r2SCAN+rVV10 predicts that Cu3As2 in C2/m has a unit cell volume of 2522 Å³, a number of formula units Z of 32 and a volume per atom of 15.76 Å³. GGA-PBEsol gives Hf2Nb2CN2 in Imm2 a conventional cell volume (Z = 2) of 176.5 Å³ and a volume per atom of 12.61 Å³. r²SCAN predicts that Th2NbO5 in I4/m has a cell volume (Z = 4) of 463.4 Å³ and a volume per atom of 14.48 Å³. GGA-PBEsol gives W3GeSi5 in Cm a unit cell volume of 245.4 Å³, a number of atoms in the cell of 18 and a volume per atom of 13.63 Å³. GGA-PBEsol gives VInBa2O6 in P4/mmm a unit cell volume of 134.0 Å³, a number of formula units Z of 1 and a volume per atom of 13.40 Å³. HSE06 predicts that RuLaSi in P4/nmm has a volume of the unit cell of 129.4 Å³ and a number of atoms in the cell of 6. r2SCAN+rVV10 gives BiCaCsO3 in P21/m a conventional cell volume of 263.5 Å³ and a number of atoms in the cell of 12. GGA-PBEsol predicts that Sc2TiAlN in P4/mmm has a unit cell volume (Z = 1) of 78.00 Å³. PBE+D3(BJ) gives zinc-blende GaP in F-43m a volume of the conventional unit cell (Z = 4) of 165.2 Å³ and a volume per atom of 20.65 Å³. optB88-vdW predicts that SnTiHf2C4 in P3m1 has a volume of the conventional unit cell of 121.7 Å³ and a number of atoms in the cell of 8. GGA-PBE predicts that Sr2CaMoO6 in Fm-3m has a conventional cell volume of 574.6 Å³, a number of atoms in the cell of 40 and a volume per atom of 14.36 Å³. revTPSS gives V2CrNbTa2C4 in Pm (remark: doubtful) a volume of the unit cell (10 atoms) of 112.9 Å³. TM predicts that InAlGe2O7 in Imma has a cell volume of 437.6 Å³, a number of formula units Z of 4 and a volume per atom of 9.945 Å³. GFN1-xTB (tight binding) predicts that GaIn2N3 in Cmc21 has a cell volume V (Z = 4) of 375.6 Å³. HSE06 predicts that CaH2 in Fm-3m has a unit-cell volume (Z = 4) of 159.7 Å³. PET-OMat-S (machine-learned potential) predicts that Ni2Co4Hf3Si6 in C2/m has a unit cell volume of 402.2 Å³ and a number of formula units Z of 2. r²SCAN predicts that La2Ni3AlSn4 in P-4m2 has a cell volume V (Z = 1) of 210.4 Å³ and a volume per atom of 21.04 Å³. r²SCAN gives Cr8PtPb7O32 in P1 a conventional cell volume of 711.8 Å³ and a number of atoms in the cell of 48. GGA-PBEsol predicts that CdPb3S4 in Pmm2 has a volume of the conventional unit cell of 197.1 Å³ and a number of atoms in the cell of 8. MACE-MPA-0 (machine-learned potential) gives NbWTaP3 in P3m1 a unit-cell volume (6 atoms) of 90.22 Å³. GGA-PBEsol gives WZ InP a cell volume V of 103.0 Å³ and a number of formula units Z of 2. r2SCAN+rVV10 predicts that Nb2ThSi2C in P4/mmm has a cell volume (Z = 1) of 103.0 Å³. r2SCAN+U gives clinopyroxene FeNaGe2O6 a unit cell volume (40 atoms) of 470.8 Å³. r2SCAN+rVV10 predicts that Ag2FeGaTe4 in P-4m2 has a conventional cell volume of 236.2 Å³ and a number of formula units Z of 1. r²SCAN gives GaAl4BSb6 in P3m1 a unit cell volume (12 atoms) of 331.4 Å³. r²SCAN predicts that V3Ti4N8 in R-3m has a conventional cell volume (hexagonal axes, Z = 3) of 430.7 Å³. r²SCAN predicts that Al9Co3U2 in Cmcm has a volume of the unit cell of 875.8 Å³ and a number of atoms in the cell of 56. r²SCAN predicts that Ta3O in C2/m has a cell volume V (8 atoms) of 117.1 Å³. PET-OMat-S+D3(BJ) (machine-learned potential) gives AlB5N6 in P31m a unit cell volume (12 atoms) of 78.50 Å³. r²SCAN gives ZrSiO4 in P321 a volume of the conventional unit cell of 242.7 Å³ and a number of formula units Z of 2. mBEEF predicts that ZnHgMg2Se4 in Pmm2 has a unit-cell volume of 209.2 Å³, a number of formula units Z of 1 and a volume per atom of 26.14 Å³. PET-OMat-S (machine-learned potential) predicts that CdHgSeTe in P-4m2 has a cell volume V of 267.3 Å³, a number of formula units Z of 2 and a volume per atom of 33.42 Å³.